We ran DFT (r2SCAN) on SnPbCd2K4 (space group Amm2, No. 38) and found that its minimum cadmium–tin bond distance d_min is 2.79 angstrom, its minimum cadmium–lead bond distance d_min is 2.85 angstrom, its minimum potassium–tin bond distance d_min is 3.74 angstrom and its minimum potassium–lead bond distance d_min is 3.75 angstrom. When Sc2BaTe4 (space group Cmcm, No. 63) is calculated with r2SCAN+rVV10, the minimum scandium–tellurium bond distance d_min is 2.84 angstrom and the minimum barium–tellurium bond distance d_min is 3.39 angstrom. When VCu2Fr2Te4 (space group C222, No. 21) is calculated with r2SCAN+rVV10, the minimum vanadium–tellurium bond distance d_min is 2.58 angstrom, the minimum copper–tellurium bond distance d_min is 2.60 angstrom and the minimum francium–tellurium bond distance d_min is 3.91 angstrom. We ran DFT (r2SCAN) on Cu2Ru3O8 (space group C2/m) and found that its minimum ruthenium–oxygen bond distance d_min is 1.93 angstrom and its minimum copper–oxygen bond distance d_min is 1.96 angstrom.